Computed values

When La6As5Se [C2/m] is calculated with r2SCAN+rVV10, the interband ε2 (0.5 eV) is 0.22, the interband ε2 (0.75 eV) is 0.08, the interband ε2 (1 eV) is 0.04, the interband ε2 (1.25 eV) is 0.31, the interband ε2 (1.5 eV) is 3.1 and the interband ε2 (2 eV) is 7.7.
We ran r2SCAN+rVV10 on C14H12ClN5 [P-1, No. 2] and found that its nearest neighbours (H–N) is 1.01 Å, its nearest neighbours (C–H) is 1.08 Å, its nearest neighbours (C–N) is 1.17 Å, its nearest neighbours (C–C) is 1.38 Å and its nearest neighbours (C–Cl) is 1.74 Å.
We ran r2SCAN+D3(BJ) on Sb2SnSe5 [P1, No. 1] (-0.8% isotropic strain within the (001) plane) and found that its volume is 33.1 Å³ per atom.
When Al3BP3As [Pmm2, No. 25] (-1.5% isotropic strain within the (001) plane) is calculated with DD-RSH-CAM, the calculated smallest direct gap is 1.597 eV.